First-principles data

Within r²SCAN, an Al interstitial in ordered NiGe0.25Si0.75 in P2_1/m, #11 (remark: with one Ni atom pushed out of its site, with the framework broken) is found to have a binding energy of a single interstitial Al atom of -1.65 eV.